calcium hydride iodide in P4/nmm; r²SCAN+rVV10; mean Bader basin volume (Ca) 13.9 Å³; mean Bader basin volume (H) 11.1 Å³; mean Bader basin volume (I) 45.3 Å³